DFT results

At the RPBE level, the (110) facet of Cu$_2$Ti$_3$O$_7$ in P-1, No. 2 shows a RPBE adsorption energy of CO of -0.71 eV, a RPBE adsorption energy of H$_2$O of -0.51 eV and an E$_{ads}$(CO) − E$_{ads}$(H$_2$O) (RPBE) of -0.20 eV.